DFT results

Crystal	Symmetry	System	Functional	Remark	Semilocal electron affinity χ = E_vac − E_C [eV]	Surface semilocal ionization energy [eV]
Sr3Al2P4	C2/c	(101) surface plane	r2SCAN+rVV10	-	2.29	3.86
Cr2TiO8	P213	(100) surface plane	r2SCAN+rVV10	-	6.97	9.18
NaGaGeS4	I-4	(110) surface plane	r2SCAN+rVV10	from the mean of two faces 0.6 eV apart; a learned potential puts a cut that couldn't be used 0.10 J/m² lower	3.66	6.92